First-principles data

r2SCAN run on orthorhombic Sr3Ga2TiO8 (Pca21, #29) finished: volume of the unit cell (56 atoms) = 716.2 Å³
r2SCAN run on orthorhombic InGa3As2P2 (Amm2, #38) finished: cell volume = 365.3 Å³, number of atoms in the cell = 16